## amorphous Bi55Pb45 oxide
r²SCAN+rVV10 results
remark: a learned potential made the glass; the cells have voids
electronic dielectric constant: 5.30
static dielectric constant κ: 25.1

## amorphous tin gallium indium oxide (Sn$_{0.73}$Ga$_{0.17}$In$_{0.1}$O$_{1.865}$)
r²SCAN+rVV10 results
remark: a learned potential made the glass
electronic dielectric constant: 4.18
static dielectric constant κ: 14.1

## amorphous Ge42Ti27Nb19Hf12 oxide
r²SCAN+rVV10 results
remark: a learned potential made the glass
electronic dielectric constant: 3.89
static dielectric constant κ: 13.6

## amorphous As45S34Se21
r²SCAN+rVV10 results
remark: a learned potential made the glass
electronic dielectric constant: 7.34
static dielectric constant κ: 10.5

## amorphous Hf$_{0.59}$Si$_{0.23}$Y$_{0.18}$O$_x$
r²SCAN+rVV10 results
remark: a learned potential made the glass
electronic dielectric constant: 3.75
static dielectric constant κ: 15.2

## amorphous Al$_{0.46}$Si$_{0.38}$Hf$_{0.16}$O$_x$
r²SCAN+rVV10 results
remark: a learned potential made the glass
electronic dielectric constant: 2.77
static dielectric constant κ: 8.21

## amorphous ZrSiO$_x$ (Zr:Si = 53:47)
r²SCAN+rVV10 results
remark: a learned potential made the glass
electronic dielectric constant: 3.29
static dielectric constant κ: 11.8

## amorphous Al$_{0.54}$Mg$_{0.24}$Si$_{0.17}$B$_{0.05}$O$_x$
r²SCAN+rVV10 results
remark: a learned potential made the glass
electronic dielectric constant: 2.65
static dielectric constant κ: 7.52

## amorphous Ge–As–S (22 at.% Ge, 41 at.% As and 37 at.% S)
r²SCAN+rVV10 results
remark: a learned potential made the glass
electronic dielectric constant: 8.69
static dielectric constant κ: 12.4